[PET-OMat-S (machine-learned potential)] Zn5S4Te (I-4m2): conventional cell volume = 438.3 Å³, number of formula units Z = 2, volume per atom = 21.92 Å³
[r2SCAN+rVV10] Cs2PtGe2 (Cmcm, orthorhombic): conventional cell volume (20 atoms) = 737.2 Å³
[r2SCAN+D3] Na2Zn3(SeO3)4 (C2/c, monoclinic): conventional cell volume = 1157 Å³, number of atoms in the cell = 84, volume per atom = 13.77 Å³
[PBEsol] AgSc2BiSe2 (I-4m2, tetragonal): conventional cell volume = 353.4 Å³, number of atoms in the cell = 12, volume per atom = 29.45 Å³